{"compound": "HfN", "space_group": "F-43m", "method": "LDA", "unit-cell volume [Å³]": 111.4, "number of formula units Z": 4, "volume per atom [Å³]": 13.93}
{"compound": "Pt3AgCu4In4", "space_group": "P3m1", "method": "SG4", "unit-cell volume [Å³]": 189.4, "number of atoms in the cell": 12}
{"compound": "TiSiC2", "space_group": "P3m1", "method": "SevenNet-0 (machine-learned potential)", "unit-cell volume [Å³]": 93.60, "number of formula units Z": 2}
{"compound": "Th2SeS3", "space_group": "Pmn21", "method": "rev-vdW-DF2", "unit-cell volume [Å³]": 274.7, "number of formula units Z": 2}